First-principles data

* tetragonal ordered Mg0.2Hg0.8Te [I-4m2]: Boltzmann equation in r2SCAN+rVV10 mean width of the phonons, as a share of their frequency, in r2SCAN with dispersion forces at 300 K 9.9 %